We ran r²SCAN on Lu7YO12 (I212121) (at 600 K) and found that its median phonon MFP for thermal transport is 68 nm, its median velocity of the phonons responsible for heat conduction is 2.6 km/s and its median phonon lifetime (heat-carrying modes) is 23 ps.
When double perovskite Ba$_{2}$MnMoO$_{6}$ (at 600 kelvin) is calculated with r2SCAN+U, the median phonon MFP for thermal transport is 4.6 nm, the median velocity of the phonons responsible for heat conduction is 2.7 km/s and the median phonon lifetime (heat-carrying modes) is 2.0 ps.
We ran r²SCAN on ordered Ga$_{0.25}$Al$_{1.75}$O$_{3}$ (R$\bar{3}$, #148) (at 600 kelvin) and found that its median phonon MFP for thermal transport is 33 nm, its median velocity of the phonons responsible for heat conduction is 5.7 km/s and its median phonon lifetime (heat-carrying modes) is 5.3 ps.
We ran r²SCAN on Zr2Pt2InSb (I-42d) (at 300 K) and found that its median phonon MFP for thermal transport is 71 nm, its median velocity of the phonons responsible for heat conduction is 2.3 km/s and its median phonon lifetime (heat-carrying modes) is 29 ps.
We ran r²SCAN on Pr$_{2}$Be$_{2}$GeO$_{7}$ (P$\bar{4}$2$_{1}$m, #113) (at 600 kelvin) and found that its median phonon MFP for thermal transport is 42 nm, its median velocity of the phonons responsible for heat conduction is 3.5 km/s and its median phonon lifetime (heat-carrying modes) is 12 ps.
When 14H-SiC (at 300 kelvin) is calculated with r²SCAN, the median phonon MFP for thermal transport is 540 nm, the median velocity of the phonons responsible for heat conduction is 7.0 km/s and the median phonon lifetime (heat-carrying modes) is 82 ps.
When SbBO$_{4}$ (I4$_{1}$/amd, #141) (at 600 kelvin) is calculated with r²SCAN, the median phonon MFP for thermal transport is 26 nm, the median velocity of the phonons responsible for heat conduction is 4.3 km/s and the median phonon lifetime (heat-carrying modes) is 6.3 ps.
When cubic ZnO$_{2}$ (at 300 kelvin) is calculated with r²SCAN, the median phonon MFP for thermal transport is 49 nm, the median velocity of the phonons responsible for heat conduction is 3.4 km/s and the median phonon lifetime (heat-carrying modes) is 17 ps.
When Ra$_{2}$MgMoO$_{6}$ (Fm$\bar{3}$m, #225) (at 600 kelvin) is calculated with r²SCAN, the median phonon MFP for thermal transport is 24 nm, the median velocity of the phonons responsible for heat conduction is 2.7 km/s and the median phonon lifetime (heat-carrying modes) is 7.7 ps.
We ran r²SCAN on Ca$_{2}$InOsO$_{6}$ (P2$_{1}$/c, #14) (at 300 kelvin) and found that its median phonon MFP for thermal transport is 35 nm, its median velocity of the phonons responsible for heat conduction is 3.1 km/s and its median phonon lifetime (heat-carrying modes) is 9.7 ps.
When Cu$_{2}$GaAlTe$_{4}$ (I$\bar{4}$2m, #121) (at 600 kelvin) is calculated with r2SCAN+rVV10, the median phonon MFP for thermal transport is 93 nm, the median velocity of the phonons responsible for heat conduction is 2.0 km/s and the median phonon lifetime (heat-carrying modes) is 44 ps.
When Y2Zr2O7 (C2/m) (at 300 K) is calculated with r²SCAN, the median phonon MFP for thermal transport is 30 nm, the median velocity of the phonons responsible for heat conduction is 3.3 km/s and the median phonon lifetime (heat-carrying modes) is 8.0 ps.
When V$_{2}$SiO$_{4}$ (Pnma, #62) (at 300 kelvin) is calculated with r2SCAN+U, the median phonon MFP for thermal transport is 86 nm, the median velocity of the phonons responsible for heat conduction is 3.9 km/s and the median phonon lifetime (heat-carrying modes) is 19 ps.
When orthorhombic LuAlO$_{3}$ (at 600 kelvin) is calculated with r²SCAN, the median phonon MFP for thermal transport is 32 nm, the median velocity of the phonons responsible for heat conduction is 3.2 km/s and the median phonon lifetime (heat-carrying modes) is 8.5 ps.
We ran r2SCAN+U on Cr(PO$_{4}$)F (C2/c, #15) (at 300 kelvin) and found that its median phonon MFP for thermal transport is 15 nm, its median velocity of the phonons responsible for heat conduction is 3.3 km/s and its median phonon lifetime (heat-carrying modes) is 4.7 ps.
When chalcopyrite CuGaS$_{2}$ (at 600 kelvin) is calculated with r²SCAN, the median phonon MFP for thermal transport is 90 nm, the median velocity of the phonons responsible for heat conduction is 2.8 km/s and the median phonon lifetime (heat-carrying modes) is 33 ps.